Simulation summary

When Na2CaMg(PO4)2 (P21/c) is calculated with r²SCAN, the energy above hull is 0.0 meV/atom, the cohesive energy is 5.32 eV/atom and the density is 3.16 g/cm³. Measurements on it find a density of 3.1 g/cm³ (brianite, measured specific gravity).
We ran HSE06 + spin-orbit coupling on electrons in rhombohedral Ba2SrB6O12 (R-3c) and found that its Seebeck coefficient at 900 K (doping 1e+18 per cm³) is -566 μV/K, its Seebeck coefficient at 900 K (doping 1e+19 per cm³) is -368 μV/K and its Seebeck coefficient at 900 K (doping 1e+20 per cm³) is -181 μV/K.
We ran HSE06 on a Zn_Al center (next to 4 P) in rhombohedral InAl3P3Sb (R3m) (1 out of 12) (remark: doubtful) and found that its calculated widest gap near the Fermi level is 1.086 eV, its net spin moment of the cell is 0.000 μB and its largest spin moment on one atom is 0.000 μB.
We ran r²SCAN on Cu3SiS4 (I-42m) and found that its shear modulus is 34 GPa and its Young's modulus is 91 GPa.
When tetragonal Ca4SbTe2Cl (I4/mmm) is calculated with r²SCAN, the lowest optical phonon at the zone centre (negative if imaginary) is 32.43 cm⁻¹, the mean electronic relative permittivity is 5.937 and the long-wavelength refractive index (mean over directions) is 2.437.
When hexagonal BaAs2O6 (P6_3/mcm) is calculated with r²SCAN, the rms displacement at 298 K (Ba, c) is 0.071 Å, the rms displacement at 298 K (Ba, perpendicular to c) is 0.087 Å, the rms displacement at 298 K (As, c) is 0.074 Å, the rms displacement at 298 K (As, perpendicular to c) is 0.058 Å, the rms displacement at 298 K (O, c) is 0.086 Å and the rms displacement at 298 K (O, perpendicular to c) is 0.078 Å.
When monoclinic RbPbPO4 (P2_1/m) is calculated with r²SCAN, the calculated least direct gap with spin-orbit coupling is 3.84 eV.
When Y2RuO5 (P21/c) is calculated with r²SCAN, the volume is 12.5 Å³/atom.